Calculated properties

compound, symmetry, theory, result
C10H12N2O3S, P-1, r2SCAN+rVV10 shifted to the HSE06 gap, "index of refraction at 34° to the b-axis for a wavelength of 589 nm 1.55; n (λ = 589 nm, E at 29° to c) 1.90; refractive index at 589 nm in a direction 40° from the a axis 2.50"
lanthanum diarsenide, Cc, r2SCAN shifted to the HSE06 gap, "refractive index nb at 589 nm 4.65; RI at 589 nm (almost normal to the bc plane) 5.02; n (λ = 589 nm, E at 5° to c) 5.17"
CsHgIBr2, P21/m, r2SCAN+rVV10 shifted to the HSE06 gap, "refractive index nb at 589 nm 1.88; n (λ = 589 nm, E at 5° to c) 2.10; RI at 589 nm (almost normal to the bc plane) 2.29"
SrGeN2, Pbca, r2SCAN shifted to the HSE06 gap, "index of refraction for a-polarized light (589 nm) 2.29; refractive index nb at 589 nm 2.28; n (E ∥ c, λ = 589 nm) 2.32"
La2NpN4, Pbam, r2SCAN shifted to the HSE06 gap, "index of refraction for a-polarized light (589 nm) 2.97; refractive index nb at 589 nm 3.03; n (E ∥ c, λ = 589 nm) 3.08"
PbBAsS4, P21, r2SCAN shifted to the HSE06 gap+SOC, "n(589 nm, E ⊥ ab) 2.74; index of refraction for a-polarized light (589 nm) 2.96; refractive index nb at 589 nm 3.34"
Tl3BiSc2S6, C2/m, r2SCAN shifted to the HSE06 gap, "refractive index nb at 589 nm 3.44; refractive index at 589 nm in a direction 41° from the a axis 3.45; n (λ = 589 nm, E at 24° to c) 3.50"
AgTeAt, C2/m, r2SCAN+rVV10 shifted to the HSE06 gap, "refractive index nb at 589 nm 3.42; n (E ∥ c, λ = 589 nm) 2.91; index of refraction for 589 nm light polarized perpendicular to the bc-plane 5.31"
Li3Er3SnS8, R-3m, r2SCAN shifted to the HSE06 gap, "refractive index for 589 nm light polarised normal to the c axis 2.57; n (E ∥ c, λ = 589 nm) 2.38"
MgCo2Mn4O12, C2, r2SCAN+U+rVV10 shifted to the HSE06 gap, "n(589 nm, E ⊥ ab) 2.17; refractive index nb at 589 nm 2.60; index of refraction for a-polarized light (589 nm) 2.62"
K2SiSe3, C2/m, r2SCAN+rVV10 shifted to the HSE06 gap, "refractive index nb at 589 nm 2.05; index of refraction for 589 nm light polarized perpendicular to the bc-plane 2.16; n (E ∥ c, λ = 589 nm) 2.17"
LaIn2GaBr6, R3, r2SCAN+rVV10 shifted to the HSE06 gap, "refractive index for 589 nm light polarised normal to the c axis 2.21; n (E ∥ c, λ = 589 nm) 2.15"
CsMnF4, P4/n, r2SCAN+U shifted to the HSE06 gap, "refractive index for 589 nm light polarised normal to the c axis 1.64; n (E ∥ c, λ = 589 nm) 1.61"
Zn2P3Cl, C2/c, r2SCAN shifted to the HSE06 gap, "refractive index at 589 nm in a direction 11° from the a axis 2.86; refractive index nb at 589 nm 2.90; n (λ = 589 nm, E at 21° to c) 3.11"
Cs2Hg2NiBr8, P-1, r2SCAN+U+rVV10 shifted to the HSE06 gap, "n (λ = 589 nm, E at 18° to c) 1.90; refractive index at 589 nm in a direction 52° from the a axis 1.93; index of refraction at 42° to the b-axis for a wavelength of 589 nm 2.16"
RaZrV2O8, P-3m1, r2SCAN shifted to the HSE06 gap, "refractive index for 589 nm light polarised normal to the c axis 1.95; n (E ∥ c, λ = 589 nm) 2.01"